Simulation summary

Compound; Symmetry; Theory; Remark; Result
cubic Laves phase HfCo2; -; r2SCAN meta-GGA; -; total magnetic moment 2.0 μB per formula unit
Co-Ir compound CoIr; C2/m, no. 12; DFT (PBE); other calculations of this phase find no net moment; magnetic moment per formula unit 1.69 μB
NiFeSe4; P21/c; r2SCAN+rVV10; -; total magnetic moment 0.00 μB per formula unit
lithium silver gallium bromide (Li3Ag14GaBr18); P31m, no. 157; r2SCAN+D4; -; total moment μ_tot 0.00 μB per formula unit
magnesium mercury rhodium oxide (Mg7Hg8RhO16); C2/m, no. 12; r2SCANh; -; magnetic moment 0.78 μB per formula unit
Fe-Pd-Au compound FePd8Au2; C2/m, no. 12; r2SCAN meta-GGA; -; total spin moment 5.75 μB/formula unit
D03 Mn3Ge; -; DFT (PBE); "doubtful; another spin order may be lower"; magnetic moment 1.04 μB per formula unit
holmium iron germanide (HoFe4Ge2); Pnnm, no. 58; DFT (PBE); 4f moments left out; magnetic moment 0.00 μB per formula unit
AuSiP; P6_3mc, no. 186; optB86b-vdW; -; net moment 0.00 μB/formula unit
cesium nickel oxide (Cs4NiO3); P-1, no. 2; PBE+U; another spin order may be lower; total magnetic moment 2.0 μB/formula unit
TiNF; P4/nmm, no. 129; r2SCAN meta-GGA; -; magnetic moment 0.00 μB per formula unit
Sr3LaAl2Ta2O12; P-4m2, no. 115; r2SCAN meta-GGA; the magnetic order is undecided; total magnetic moment per formula unit 0.98 μB
Nb-Co-Ni-Al compound NbCoNiAl; F-43m, no. 216; optB86b-vdW; other calculations of this phase find no net moment; magnetic moment per formula unit 0.78 μB
strontium bismuth telluride (Sr9Bi2Te6); P-1, no. 2; r2SCAN+rVV10; -; net magnetic moment 0.00 μB/formula unit
BaSc2F8; C2; r2SCAN meta-GGA; -; total spin moment per formula unit 0.00 μB
Zn(OH)2; P21; r2SCAN+rVV10; -; net moment per formula unit 0.00 μB
gold scandium chloride (Au3ScCl6); P312, no. 149; r2SCAN+rVV10; -; magnetic moment per formula unit 0.00 μB
calcium cobalt manganese germanide (CaCoMnGe2); I-4m2, no. 119; r2SCAN meta-GGA; doubtful; total spin moment 2.44 μB/formula unit
LaSb3Se6; P2_1/m, no. 11; r2SCAN+rVV10; -; total magnetic moment per formula unit 0.00 μB
TeSe; P3_221, no. 154; r2SCAN+D4; -; total magnetic moment 0.00 μB/formula unit
W3VS8; P-6m2; LDA (VWN); -; total magnetic moment 0.30 μB per formula unit
Ta-V-Co compound Ta3VCo3; P6/mmm, no. 191; r2SCAN meta-GGA; -; magnetic moment per formula unit 0.00 μB
GdCo4Ni; Cmmm; DFT (PBEsol); another spin order may be lower; magnetic moment per formula unit 12.84 μB
Sc-Mg-Ag compound ScMgAg; Pnma, no. 62; r2SCAN meta-GGA; -; net moment per formula unit 0.00 μB